With r2SCAN, we obtain for BiAlSn6O16 (C2/m) a volume of the conventional unit cell of 570.7 Å³, a number of formula units Z of 2 and a volume per atom of 11.89 Å³.
With optB88-vdW, we obtain for hexagonal Al₂NP (P-6m2, no. 187) a volume of the conventional unit cell of 82.65 Å³ and a number of formula units Z of 1.
With r2SCAN, we obtain for orthorhombic Sc₆SiS₄ (Cmcm, no. 63) a volume of the conventional unit cell (44 atoms) of 820.6 Å³.
With EAM (force field), we obtain for NiAgAl2 (R-3m) (remark: doubtful: it relaxed to a cell whose proportions differ from the given one's by over 8%) a volume of the conventional unit cell (hexagonal axes, Z = 3) of 185.9 Å³.